DFT results

Within PBEsol, ζ′-SnAu5 (+1.5% isotropic strain within the (0001) plane) is found to have a ⟨σ∥⟩ (tension positive) of 2.359 GPa.